Calculated properties

| Crystal | Functional | Cell volume V (36 atoms) [Å³] |
|---|---|---|
| vacancy-ordered double perovskite Cs$_{2}$HfBr$_{6}$ | LDA | 1129 |